## Dy3Rh3Ga8 (space group Immm)
r²SCAN results
volume: 17.7 Å³ per atom

## rhombohedral Co4PtRh3 (space group R3m), at a pressure of 5 GPa
GGA-PBEsol results
volume: 12.2 Å³ per atom

## orthorhombic TaNbSi (space group Fmmm)
r²SCAN results
volume: 16.2 Å³ per atom

## orthorhombic SrZn2Ga5 (space group Immm)
r²SCAN results
volume: 19.4 Å³ per atom

## hexagonal CuAu5 (space group P-62m)
r²SCAN results
volume: 16.7 Å³ per atom

## hexagonal Na5AuP2 (space group P6_3/mmc)
r²SCAN results
volume: 23.3 Å³ per atom

## cubic ZrAuCu4 (space group F-43m), (111) biaxial strain, ε = -1.6%
r²SCAN results
volume: 13.5 Å³ per atom

## half-Heusler DyPtSb
GGA-PBEsol results
volume: 23.3 Å³ per atom